DFT results

Ti2ZrHfO8 (C222) was studied in PBEsol+U, where its cell volume equals 307.0 Å³ and its number of formula units Z equals 2.
Within r2SCAN, SnAu2BaS2Se2 (C2) is found to have a conventional cell volume of 452.9 Å³, a number of atoms in the cell of 16 and a volume per atom of 28.31 Å³.
Within PET-OMat-S (machine-learned potential), SnAl3Pd2 (Pn-3m) is found to have a volume of the conventional unit cell of 228.2 Å³, a number of atoms in the cell of 12 and a volume per atom of 19.01 Å³.
MnZrGe (I4/mmm) was studied in PET-OMat-S (machine-learned potential), where its cell volume equals 197.6 Å³, its number of formula units Z equals 4 and its volume per atom equals 16.47 Å³.
K3VO4 (I-42m) was studied in r2SCAN, where its unit-cell volume equals 321.4 Å³ and its number of formula units Z equals 2.
Within PBE, SnCoFe (P6_3/mmc) is found to have a unit cell volume of 86.46 Å³, a number of atoms in the cell of 6 and a volume per atom of 14.41 Å³.
B2 cobalt monoaluminide was studied in r2SCAN, where its unit cell volume (Z = 1) equals 22.63 Å³.
Within r2SCAN, ZnAg2GeTe4 (I-4) is found to have a volume of the conventional unit cell of 488.3 Å³ and a number of atoms in the cell of 16.